Crystal; Space group; System; Functional; Result
In6GaNAs6; R3m; -; r²SCAN; average volume per atom 26.1 A^3/atom
Ir2ZnSn2; P-3m1; -; r²SCAN; K0 159 GPa
Mg5Sc3; #65; -; r²SCAN; average volume per atom 23.0 A^3/atom
Na2HgCl2Br2; #5; -; r²SCAN; enthalpy of formation -1.40 eV per atom
Ni3P(110) deposited on rhombohedral GeTe(11-20); -; -; r2SCAN+rVV10; "minimum interfacial distance 2.28 Å; dipole-induced potential shift at the interface 0.0268 eV"
Ba3NiTa2O9; #164; -; DFT-LDA; Ni spin moment 1.54 μ_B
Rb2NaHoF6; #87; fluorine self-interstitial; r2SCAN with HSE06 band edges; "zero-phonon line for electron capture in charge state 0 6.30 eV; lattice reorganization energy λ (e⁻ capture, initial q = 0) 2.44 eV; Eem (radiative e⁻ capture, initial charge 0) 3.86 eV; PL FWHM (300 K, electron capture, initial charge 0) 0.97 eV"
Li2SnGeSe2S2; #42; -; EV93; electron effective mass m* 0.72 mₑ